DFT results

C10H12Cl2N2 (P21/c) by r2SCAN+rVV10 -> occupation n_3p per Cl atom 5.7, mean energy of the filled chlorine 3p states measured from the valence band edge -1.41 eV
Pt2AgB (R-3m) by DFT (r2SCAN) -> density of states at the Fermi level 0.25 per eV per atom
SLAO (I4mm), holes by r2SCAN + spin-orbit coupling -> Seebeck coefficient α for a doping density of 1e+18/cm³ at 600 K 795 uV/K, Seebeck coefficient α for a doping density of 1e+19/cm³ at 600 K 596 uV/K, Seebeck coefficient α for a doping density of 1e+20/cm³ at 600 K 399 uV/K, Seebeck coefficient α for a doping density of 1e+21/cm³ at 600 K 206 uV/K
Al2V (I41/amd) by DFT (r2SCAN) -> incompressibility 135 GPa